DFT results

Task: estimate the Boltzmann equation in the hybrid HSE06 result for Ti2VO4 (Fdd2) (remark: without scattering by spins).
Answer: lattice thermal conductivity anisotropy κ$_{max}$/κ$_{min}$ at room temperature (HSE06) 1.61, HSE06 lattice thermal conductivity along the least conductive direction at room temperature 7.83 W/(m·K) and average lattice thermal conductivity at room temperature from the Boltzmann transport equation (HSE06) 9.91 W/(m·K)